DFT results

Al3MgON3 (space group Pmn2_1) was studied in r2SCAN, harmonic, at constant volume, where its C_v (r2SCAN, harmonic, T = 298 K) equals 126.4 J/(mol K).
melilite-type ZnSr2Ge2O7 was studied in r2SCAN, harmonic, at constant volume, where its C_v (r2SCAN, harmonic, T = 298 K) equals 232 J/(mol K).
intermetallic TbRhSn (space group P-62m) was studied in r2SCAN, harmonic, at constant volume, where its C_v (r2SCAN, harmonic, T = 298 K) equals 72.9 J/(mol K).
Within r2SCAN, harmonic, at constant volume, half-Heusler MgAuSn (space group F-43m) is found to have a C_v (r2SCAN, harmonic, T = 298 K) of 71.7 J/(mol K).
Within r2SCAN, harmonic, at constant volume, orthorhombic GaPrO3 is found to have a C_v (r2SCAN, harmonic, T = 298 K) of 99.5 J/(mol K).
Within r2SCAN, harmonic, at constant volume, Pb2Sc4HfO12 (space group P1) is found to have a C_v (r2SCAN, harmonic, T = 298 K) of 370 J/(mol K).
Y4N3 (yttrium nitride) (space group R-3m) was studied in r2SCAN+rVV10, harmonic, at constant volume, where its C_v (r2SCAN, harmonic, T = 298 K) equals 148.4 J/(mol K).
Zn4Ga2O7 (zinc gallium oxide) (space group P6_3/mmc) was studied in r2SCAN, harmonic, at constant volume, where its C_v (r2SCAN, harmonic, T = 298 K) equals 252 J/(mol K).